DFT results

formula & symmetry & functional & result \\
\hline
rock-salt RbF & Fm-3m & SevenNet-l3i5 (machine-learned potential) & unit cell volume 189.6 Å³; number of formula units Z 4 \\
NbHfN & P4/nmm & rSCAN & volume of the unit cell 83.56 Å³; number of formula units Z 2 \\